First-principles data

[DFT (PBE)] hexagonal Zn2In2O5 (space group P6_3/mmc): volume of the unit cell = 242.5 Å³, number of formula units Z = 2